tetragonal AgCu7 (P4/mmm, no. 123) | r²SCAN | formation energy per atom: 0.05 eV per atom
LaVS4 (P1) | r²SCAN+rVV10 | formation energy per atom: -1.48 eV per atom
BaAuSn2Ge (I4mm) | WC | formation energy per atom: -0.56 eV per atom
orthorhombic FeRu2Ir (Pnma, no. 62) | r²SCAN | formation energy per atom: 0.02 eV per atom